{"formula": "CsTlI2", "sg": "#123", "xc": "r2SCAN+rVV10 shifted to the HSE06 gap", "refractive index at long wavelengths": 2.14, "electronic permittivity": 4.59, "refractive index at 589 nm": 2.25, "birefringence at long wavelengths": 0.011, "birefringence at 589 nm": 0.013, "Abbe number": 15}
{"formula": "melt-quenched amorphous Nb0.66Si0.21Hf0.13O2.33", "xc": "r2SCAN", "remark": "a learned potential made the glass", "static dielectric constant": 15.404}
{"formula": "Mg2AsN3", "sg": "#36", "xc": "rMGGAC", "mean electron effective mass [electron masses]": 0.29}
{"formula": "Hg3ZrS2Cl6", "sg": "P21/c", "xc": "r2SCAN+rVV10", "mean Bader charge (Hg) [e]": 0.71, "mean Bader charge (Zr) [e]": 2.45, "mean Bader charge (S) [e]": -0.34, "mean Bader charge (Cl) [e]": -0.65}
{"formula": "Mg6Pd5Cu", "sg": "#71", "xc": "r2SCAN", "width of hyperbolic range [eV]": 0.00, "mean interband ε2 from 800 to 2500 nm": 13}
{"formula": "InSbSe", "sg": "#6", "xc": "r2SCAN+rVV10", "elastic constant (C44) [GPa]": 8.3, "elastic constant (C55) [GPa]": 4.5, "elastic constant (C66) [GPa]": 16.8, "elastic constant (C15) [GPa]": 2.1, "elastic constant (C25) [GPa]": -2.9, "elastic constant (C35) [GPa]": -0.6}
{"formula": "TaZr3C2N2", "sg": "Cmmm", "xc": "r2SCAN", "volume [Å³ per atom]": 12.0}
{"formula": "PtCoO2–Ga2AsP(001) interface", "xc": "r2SCAN with HSE06 band edges", "remark": "this method failed its lab check", "electron barrier [eV]": 0.91, "hole barrier [eV]": 0.90}
{"formula": "CsAgPuSe3", "sg": "#63", "xc": "r2SCAN+rVV10", "distance to the next valence band of its spin [eV]": 0.17}
{"formula": "Cs2NpB2O7", "sg": "C2/c", "xc": "r2SCAN", "electron density of states mass [m_e]": 11, "effective density of conduction states at 300 K [per cm³]": 8.9e+20, "distance to the next conduction band of its spin [eV]": 0.00, "distance to the conduction bottom of the other spin [eV]": 0.06, "hole density of states mass [m_e]": 25, "effective density of valence states at 300 K [per cm³]": 3.2e+21}
{"formula": "Hf4SnC2Bi", "sg": "P-6m2", "xc": "r2SCAN", "formation energy [eV per atom]": -0.74}
{"formula": "gallium orthoniobate (GaNbO4)", "sg": "#109", "xc": "r2SCAN", "mean electron effective mass [electron masses]": 1.20}
{"formula": "Zr5Ru19P12", "sg": "#189", "xc": "r2SCAN", "nearest neighbours (Ru–P) [Å]": 2.23, "nearest neighbours (Zr–P) [Å]": 2.91}
{"formula": "Zr5CuBi3", "sg": "#193", "xc": "r2SCAN", "elastic constant (C11) [GPa]": 204, "elastic constant (C12) [GPa]": 74.9, "elastic constant (C13) [GPa]": 55.8, "elastic constant (C33) [GPa]": 222, "elastic constant (C44) [GPa]": 52.6}
{"formula": "K4NaZn3F12", "sg": "#229", "xc": "r2SCAN", "mean Bader charge (K) [e]": 0.90, "mean Bader charge (Na) [e]": 0.90, "mean Bader charge (Zn) [e]": 1.60, "mean Bader charge (F) [e]": -0.77}
{"formula": "Sr3BiO3Cl3", "sg": "#62", "xc": "r2SCAN", "mean electron effective mass [electron masses]": 6.90}